{"compound": "film of Ni3Si(110) on Cd2GeAs4(001)", "method": "r2SCAN+rVV10", "shortest distance across [Å]": 2.33, "interface dipole [eV]": -0.47}
{"compound": "LiInZrS4", "space_group": "Imma", "method": "r²SCAN", "field gradient Vzz (Li) [×10²¹ V/m²]": 0.015, "field gradient's asymmetry (Li)": 0.61, "quadrupole coupling size (Li) [MHz]": 0.015, "highest NQR line (Li) [MHz]": 0.008, "field gradient Vzz (In) [×10²¹ V/m²]": 8.73, "field gradient's asymmetry (In)": 0.26}
{"compound": "RbNaTe5", "space_group": "Cm", "method": "r2SCAN+rVV10", "calculated band gap [eV]": 0.15}
{"compound": "NbMnSb", "space_group": "F-43m", "method": "r²SCAN", "log moment slope with log volume": 3.39, "hydrostatic bulk modulus [GPa]": 109}
{"compound": "La3Pt2Ge3", "space_group": "Cmcm", "method": "r²SCAN", "states at the Fermi level [per eV per atom]": 0.29}
{"compound": "RhPt3", "space_group": "Pm-3m", "method": "r²SCAN", "nearest neighbours (Rh–Pt) [Å]": 2.77}
{"compound": "DyTl", "space_group": "Pm-3m", "method": "r²SCAN", "unscreened plasma energy of free electrons [eV]": 4.41, "lowest plasmon [eV]": 4.68, "width of clear window above plasmon [eV]": 0.00, "plasmonic quality −ε1/ε2 at 633 nm": 0.22, "sunlight absorbed by an opaque piece [%]": 37, "daylight through a 10 nm film [%]": 18}
{"compound": "TmNiGe", "space_group": "Pnma", "method": "r²SCAN", "elastic constant (C44) [GPa]": 83.4, "elastic constant (C55) [GPa]": 71.1, "elastic constant (C66) [GPa]": 62.0}
{"compound": "CaMn2AsN", "space_group": "Cmcm", "method": "r²SCAN", "formation energy [eV/atom]": -0.87}
{"compound": "Cu2Au5Al", "space_group": "Pbam", "method": "r²SCAN", "states at the Fermi level [per eV per atom]": 0.28}
{"compound": "PtSbAs", "space_group": "P21/c", "system": "(010) surface, 9.4 Å film", "method": "HSE", "calculated band gap [eV]": 0.00}
{"compound": "NbMo2Se6", "space_group": "Cm", "system": "2D slab, N = 2 layers", "method": "r2SCAN+D3(BJ)-ATM", "cleavage energy [J/m2]": 0.38}
{"compound": "BaSr2Mg3", "space_group": "P4/mmm", "method": "r²SCAN", "interband ε2 (0.5 eV)": 72, "interband ε2 (0.75 eV)": 29, "interband ε2 (1 eV)": 13, "interband ε2 (1.25 eV)": 9.3, "interband ε2 (1.5 eV)": 9.9, "interband ε2 (2 eV)": 13}
{"compound": "Cs2Ag2SrBr6", "space_group": "C2/m", "method": "r2SCAN+rVV10", "field gradient Vzz (Cs) [×10²¹ V/m²]": -1.14, "field gradient's asymmetry (Cs)": 0.07, "quadrupole coupling size (Cs) [MHz]": 0.095, "highest NQR line (Cs) [MHz]": 0.020, "field gradient Vzz (Ag) [×10²¹ V/m²]": 12.5, "field gradient's asymmetry (Ag)": 0.48}
{"compound": "Li3USn2Se6", "space_group": "C2/m", "method": "r²SCAN", "energy above hull [meV/atom]": 34, "cohesive energy [eV/atom]": 3.74, "density [g/cm³]": 5.54, "formation energy with spin-orbit coupling [eV/atom]": -1.090}
{"compound": "D024 TiNi3", "method": "vdW-DF-cx", "elastic constant C33 [GPa]": 397, "elastic constant C44 [GPa]": 92.2, "elastic constant C66 [GPa]": 112}
{"compound": "BaAu2SnBi", "space_group": "I-4m2", "system": "119Sn Mössbauer spectrum", "method": "r2SCAN+rVV10", "isomer shift against CaSnO3 or SnO2 (Sn) [mm/s]": 2.43, "quadrupole splitting (Sn) [mm/s]": 1.20, "field gradient Vzz (Sn) [×10²¹ V/m²]": -14.5, "field gradient's asymmetry (Sn)": 0.00}
{"compound": "Al17O21N3", "space_group": "P1", "method": "r²SCAN", "remark": "signs depend on the cell's orientation", "ions' part of the Pockels coefficient (r31) [pm/V]": -0.05, "ions' part of the Pockels coefficient (r53) [pm/V]": -0.04, "ions' part of the Pockels coefficient (r22) [pm/V]": -0.01, "ions' part of the Pockels coefficient (r62) [pm/V]": 0.02, "ions' part of the Pockels coefficient (r43) [pm/V]": 0.02, "ions' part of the Pockels coefficient (r11) [pm/V]": -0.01}
{"compound": "FeHf2F11", "space_group": "Ibam", "method": "r2SCAN+U", "electron density of states mass [m_e]": 24, "effective density of conduction states at 300 K [per cm³]": 2.9e+21, "distance to the next conduction band of its spin [eV]": 0.00, "hole mass [m_e]": 12, "hole density of states mass [m_e]": 12, "effective density of valence states at 300 K [per cm³]": 1.1e+21}
{"compound": "Sc2InB2", "space_group": "Cmmm", "method": "r²SCAN", "field gradient Vzz (Sc) [×10²¹ V/m²]": -1.68, "field gradient's asymmetry (Sc)": 0.61, "quadrupole coupling size (Sc) [MHz]": 8.96, "highest NQR line (Sc) [MHz]": 1.84, "field gradient Vzz (In) [×10²¹ V/m²]": 2.90, "field gradient's asymmetry (In)": 0.66}
{"compound": "N-terminated diamond(111) with an IrSi overlayer", "method": "r²SCAN", "interface energy [J/m²]": 5.01}
{"compound": "ordered Si0.5Ge0.5S2", "space_group": "I-4", "system": "(100) plane strained biaxially by -3%, remaining dimensions unchanged", "method": "SevenNet-l3i5 (machine-learned potential)", "energy relative to the unstrained cell [meV/atom]": 8.769, "mean in-plane stress, positive in tension [GPa]": -2.053}
{"compound": "V4SiC3", "space_group": "P63/mmc", "method": "r²SCAN", "volume [Å³/atom]": 10.1}
{"compound": "Cu12As4S13", "space_group": "I-43m", "method": "r²SCAN", "band centre from the Fermi level (filled shells, S 3p) [eV]": -4.04}
{"compound": "amorphous Al–Si–Y–O (29 at.% Al, 6.9 at.% Si, 2.7 at.% Y and 61.4 at.% O)", "method": "r2SCAN with HSE06's shift", "remark": "a learned potential made the glass", "calculated Tauc gap [eV]": 6.057, "refractive index at 633 nm": 1.667}
{"compound": "Fe2RhAl2(107) surface", "space_group": "I4/mmm", "method": "r²SCAN", "surface energy [J/m2]": 2.19}
{"compound": "CaPd3In5", "space_group": "Cmcm", "method": "r²SCAN", "mean Bader basin volume (Ca) [Å³]": 18.0, "mean Bader basin volume (Pd) [Å³]": 26.0, "mean Bader basin volume (In) [Å³]": 22.3}
{"compound": "CaGaO(BO3)", "space_group": "Ccc2", "system": "O vacancy, site 8d at 0.15 0.37 0.73, in the growth that favours it most", "method": "r2SCAN with HSE06 band edges", "remark": "further charges may be stable", "formation energy with Fermi level in mid gap [eV]": 1.13}
{"compound": "TiAg2In", "space_group": "F-43m", "method": "GGA-PBEsol", "elastic constant C44 [GPa]": 73.78, "Drude plasma energy (mean over directions) [eV]": 3.625, "resistivity times mean free path, ρλ (mean over directions) [10⁻¹⁶ Ω m²]": 13.70, "Poisson's ratio (Hill average)": 0.386}
{"compound": "TaCo3(01-12) surface", "space_group": "R-3m", "method": "r²SCAN", "surface energy [J/m2]": 2.66}
{"compound": "Nb2AlC MAX phase", "method": "r²SCAN", "net magnetic moment [μB/atom]": 0.00}
{"compound": "CoRh6Ga", "space_group": "C2/m", "method": "r²SCAN", "states at the Fermi level per eV per atom of its element (Co 3d)": 1.05, "states at the Fermi level per eV per atom of its element (Rh 4d)": 0.71, "states at the Fermi level per eV per atom of its element (Ga 4s)": 0.033, "states at the Fermi level per eV per atom of its element (Ga 4p)": 0.13}